Calculated properties

RbLiTl2Se2 (space group Pmc21) by r2SCAN+rVV10 → E_above_hull 35 meV atom⁻¹, cohesive energy per atom 2.97 eV atom⁻¹, density ρ 6.11 g cm⁻³, E_form (SOC) -0.840 eV atom⁻¹
PtSnO4 (space group P21212) by r²SCAN → density ρ 9.12 g cm⁻³, ΔE vs. competing phases 20 meV atom⁻¹, cohesive energy per atom 4.61 eV atom⁻¹
Zn2Ir2BaB (space group #123) by r²SCAN → wavelength of the reflectance dip 660 nm, minimum reflectance of the dip 39 %
melt-quenched amorphous Si-Al-B-O (cation ratio Si:Al:B = 57:38:5) by r²SCAN (remark: a learned potential made the glass) → static relative permittivity εr 4.746
InGa5Sb3Bi2As (space group #25) by GGA-PBEsol → N(E) within ~0.4 eV of EF 0.073 states/eV per atom, formation energy referenced to the Pmm2 phases of InGa5Sb3As3 and InGa5Sb3Bi3 6.139 meV atom⁻¹
Fe2Sc3Si3 (space group #63) by r²SCAN → shear modulus of elasticity 85 GPa, Young's modulus 203 GPa
NiCu2O4 (space group #88) by HSE → calculated band-gap energy 1.72 eV
C16H14CuN8 (space group P21/c) by r2SCAN+rVV10 → E_above_hull 197 meV atom⁻¹, cohesive energy per atom 5.08 eV atom⁻¹, density ρ 1.81 g cm⁻³
AlGaIr4Ni2 (space group #123) by r2SCAN+rVV10 (remark: doubtful) → heat of formation -0.32 eV atom⁻¹
GdPt5Sb (space group R-3), (0001) surface by r²SCAN → H adsorption energy (r2SCAN) -0.49 eV, O adsorption energy (r2SCAN) -0.44 eV, r2SCAN adsorption energy of H relative to that of O -0.05 eV
RbGeCl3 (space group #38) by r²SCAN → hole effective mass (harmonic mean over directions) 0.162 mₑ, relative energy E_rel (reference: R-3 structure) -6.60 meV atom⁻¹
infinite-layer NiLaO2 by r2SCAN0 → bulk modulus B 163 GPa
Zn2CuZr3 (space group #99) by HSE → N(E) within ~0.2 eV of EF 0.440 states/eV per atom
half-Heusler SnPdZr by HSE06, with r2SCAN's spin-orbit correction → calculated energy gap of the cell's light-absorbing material 0.64 eV
ZnMg2Y (space group #216) by r²SCAN → distance between nearest magnesium atoms 3.04 angstrom, minimum Y–Mg interatomic distance 3.04 angstrom, minimum Y–Zn interatomic distance 3.04 angstrom
Gd2Ge2O7 (space group #2) by r²SCAN → effective valence band density of states (300 K) 2.9e+20 per cm³, VB1–VB2 splitting in the spin channel of the VBM 0.05 eV, splitting between the highest spin-up and highest spin-down valence states 0.04 eV
Y2SrS4 (space group #63), hole transport by HSE06 + SOC → thermoelectric power at 900 K and a carrier density of 1e+18 cm⁻³ 704 μV K⁻¹, thermoelectric power at 900 K and a carrier density of 1e+19 cm⁻³ 506 μV K⁻¹, thermoelectric power at 900 K and a carrier density of 1e+20 cm⁻³ 312 μV K⁻¹, thermoelectric power at 900 K and a carrier density of 1e+21 cm⁻³ 148 μV K⁻¹
U2Rb3O7 (space group #63) by r2SCAN+U → minimum U–O interatomic distance 1.94 angstrom, minimum Rb–O interatomic distance 2.86 angstrom
Pt3Cr (space group #194) by PBEsol+DMFT → maximum long-time d-shell magnetic moment in the paramagnetic phase 3.549 μ_B, largest equal-time local magnetic moment of any d shell 3.792 μ_B
CSe2 (space group #136), at 1 GPa by LDA → relative enthalpy ΔH vs. the R-3c polymorph 20.75 meV atom⁻¹
Zn2Ge2P2SbAs (space group #1), +1.6% biaxial strain in the (001) plane by MACE-MPA-0+D3(BJ) (machine-learned potential) → energy difference ΔE with respect to the unstrained lattice 2.615 meV atom⁻¹, average in-plane stress (tensile positive) 1.171 GPa
Ca2PF (space group #59) by r²SCAN → electron effective mass m* 0.39 mₑ
Al2Cu3Co (space group #99) by LDA (VWN) → N(E) within ~0.2 eV of EF 0.418 states/eV per atom
NiCuSr2N2 (space group #47) by r²SCAN → bulk modulus B 97 GPa